Simulation summary

P4 Ru1 Si4 (space group P1), Se_P center, Wyck. 1a, frac. coords. 0.34 0.23 0.76 by r2SCAN with HSE06 band edges -> transition level above valence band (+1/-1) 1.94 eV, transition level below conduction band (+1/-1) 0.31 eV
Ag2B2SeS3 (space group C2), S on Se's site by hybrid DFT (HSE06) (remark: further charges may be stable) -> transition level above valence band (0/-2) 2.48 eV, transition level below conduction band (0/-2) 0.27 eV
monoclinic dibarium magnesium disilicate, V_Ba center by hybrid DFT (HSE06) (remark: further charges may be stable) -> transition level above valence band (0/-2) 1.34 eV, transition level below conduction band (0/-2) 4.91 eV
TmNa2RbF6 (space group R3, #146), Na-site Ho, Wyckoff position 3a (0, 0, 0.22) by r2SCAN with HSE06 band edges (remark: 4f levels left out) -> transition level above valence band (0/-1) 8.46 eV, transition level below conduction band (0/-1) 0.06 eV
pre-perovskite lead(II) titanate, Ti_Pb center by DD-RSH-CAM (remark: further charges may be stable) -> transition level above valence band (+2/+1) 2.59 eV
ordered AlAs0.5P0.5 (space group P-4m2), Si_Al center by hybrid DFT (HSE06) -> transition level above valence band (+1/0) 1.88 eV, transition level below conduction band (+1/0) 0.04 eV
polar orthorhombic hafnium(IV) oxide (space group Pca21), Rh_Hf center by DD-RSH-CAM (remark: further charges may be stable) -> transition level above valence band (-1/-2) 4.10 eV, transition level below conduction band (-1/-2) 3.09 eV, transition level above valence band (-2/-3) 5.12 eV, transition level below conduction band (-2/-3) 2.07 eV
Bi1 I5 Sr4 (space group C2/m), H_i center by DD-RSH-CAM -> transition level above valence band (+1/-1) 1.08 eV, transition level below conduction band (+1/-1) 1.62 eV